Calculated properties

Q: What does HSE03 give for CoNiP in P4/nmm, tetragonal?
A: The volume of the conventional unit cell (Z = 2) is 64.85 Å³ and the volume per atom is 10.81 Å³.

Task: estimate the r²SCAN+rVV10 result for LiTaFeGe in F-43m.
Answer: volume of the conventional unit cell (Z = 4) 199.2 Å³ and volume per atom 12.45 Å³

Task: estimate the DFT-PBE result for ordered InAs0.25Sb0.5P0.25 in Pm, monoclinic.
Answer: volume of the conventional unit cell (8 atoms) 257.3 Å³

Q: What does DFT-HSE06 give for NaSrLaBr6 in P3, trigonal?
A: The volume of the conventional unit cell is 265.5 Å³ and the number of atoms in the cell is 9.

Q: What does TM give for L10 NiPt in P4/mmm?
A: The volume of the conventional unit cell is 25.76 Å³, the number of atoms in the cell is 2 and the volume per atom is 12.88 Å³.

Task: estimate the DFT-r2SCAN result for ZrPt2Cu in P4/mmm, tetragonal.
Answer: volume of the conventional unit cell (4 atoms) 62.96 Å³

Task: estimate the PBE+D3 result for CdHgSSe in P3m1, trigonal.
Answer: volume of the conventional unit cell 106.9 Å³ and number of formula units Z 1

Task: estimate the PET-MAD-S 1.6 (machine-learned potential) result for Ru3GeSi2 in P4/mmm.
Answer: volume of the conventional unit cell 76.83 Å³ and number of formula units Z 1